crystal, symmetry, theory, states at the Fermi level [per eV per atom]
Hf2NbBi, P4/mmm, r²SCAN, 0.58
LaNiCuSi2, "I-4m2, tetragonal", r²SCAN, 0.42
La2ZnAl3, P63/mmc, r²SCAN, 0.40
Ti5MnRh6, "P2/m, monoclinic", r²SCAN, 0.75
Ta4W3Al, "Pmmm, orthorhombic", r²SCAN, 0.49
Ca2Pd2Sn, "Immm, orthorhombic", r²SCAN, 0.46
Nd2BC, "C2/m, monoclinic", r2SCAN+rVV10, 0.54
MgPtZn2, "Fm-3m, cubic", r²SCAN, 0.27